{"formula": "YIn2S3", "sg": "P-3m1", "xc": "HSE06 hybrid DFT", "volume of the conventional unit cell [Å³]": 148.4, "number of atoms in the cell": 6, "volume per atom [Å³]": 24.73}
{"formula": "monoclinic V9Cr3B8", "sg": "P2/m", "xc": "DFT (PBE)", "unit cell volume (Z = 1) [Å³]": 192.8}
{"formula": "tetragonal K2U3O10", "sg": "I4/mmm", "xc": "r2SCAN+U", "unit cell volume (Z = 2) [Å³]": 446.7}
{"formula": "PbGeSSe", "sg": "Pm", "xc": "rev-vdW-DF2", "unit cell volume (8 atoms) [Å³]": 204.0}
{"formula": "Pt8Al", "sg": "I4/mmm", "xc": "DFT (PBEsol)", "cell volume V [Å³]": 266.4, "number of formula units Z": 2}
{"formula": "SnZnSi2O6", "sg": "C2/c", "xc": "r2SCAN meta-GGA", "unit cell volume (40 atoms) [Å³]": 531.8}
{"formula": "tetragonal CuS", "sg": "P42/mmc", "xc": "DFT (PBEsol)", "cell volume V [Å³]": 69.94, "number of atoms in the cell": 4}
{"formula": "tetragonal Fr2LuAgI2Br4", "sg": "I4/mmm", "xc": "DFT (PBEsol)", "cell volume [Å³]": 727.3, "number of atoms in the cell": 20, "volume per atom [Å³]": 36.37}